DFT results

Calculations on 4H-SiC(0001) with a CuGa2 overlayer with r2SCAN yield an interfacial energy of 1.03 J/m².